Pd3AgGe (space group P2_1/c, monoclinic) by DFT (r2SCAN) → magnetic moment 0.00 μB per formula unit
MgMnOSe (space group Pm, monoclinic) by DFT (PBE) → total magnetic moment per formula unit 0.00 μB
FeCo2Ge (space group P4/mmm, tetragonal) by vdW-DF → total magnetic moment per formula unit 5.20 μB
CaCdNi4O8 (space group F-43m, cubic) by DFT-LDA (remark: another spin order may be lower) → total spin moment per formula unit 3.67 μB
Be3Po2Te (space group Cmc2_1, orthorhombic) by hybrid DFT (HSE06) → total magnetic moment per formula unit 0.00 μB
Hf4Pt4InSn3 (space group P-43m, cubic) by DFT (r2SCAN) → magnetic moment 0.00 μB/formula unit
Cu6GaGe (space group P4/mmm, tetragonal) by DFT (r2SCAN) → magnetic moment 0.00 μB per formula unit
YTiCu2 (space group P4/mmm) by HSE12s (remark: another spin order may be lower) → magnetic moment 1.38 μB/formula unit
CsLu3O5 (space group Cmcm, orthorhombic) by r2SCANh → total spin moment per formula unit 0.00 μB
K2RuI6 (space group Fm-3m, cubic) by DFT-LDA (remark: doubtful: the smearing may have much effect on the result; another spin order may be lower) → total spin moment 2.01 μB per formula unit
ScFeTe3 (space group Pm-3m) by DFT-LDA (remark: doubtful; another spin order may be lower) → net moment 1.33 μB/formula unit
RbLa4InTe4 (space group C2/m, monoclinic) by r2SCAN+rVV10 → total spin moment 0.00 μB per formula unit
Y2MnSi2 (space group C2/m, monoclinic) by DFT (r2SCAN) → net moment per formula unit 0.00 μB
Hf5Pt4Bi (space group Pmmn, orthorhombic) by r2SCAN+rVV10 → magnetic moment 0.00 μB per formula unit
CuBr (space group Pm-3m, cubic) by r2SCAN+D4 → magnetic moment 0.00 μB/formula unit
Li4O(SO4) (space group F-43m) by r2SCAN+rVV10 → magnetic moment per formula unit 0.00 μB